With DFT-r2SCAN, we obtain for rhombohedral Sc-Pd-Zn-Ga compound Sc4PdZnGa2 (R-3m, rhombohedral) (remark: metallic, and in good metals electrons carry most of the heat) a bulk/shear modulus ratio of 1.98, a longitudinal sound velocity of 5.31 km/s, a transverse wave speed c_T of 2.92 km/s, a mean sound velocity v_m of 3.25 km/s, a Θ_D of 366 K and a minimum lattice contribution to the thermal conductivity of 0.89 W/mK.

Calculations on Ce2PuO6 (P-3m1) with DFT-HSE06 yield a computed band-gap energy of 2.47 eV.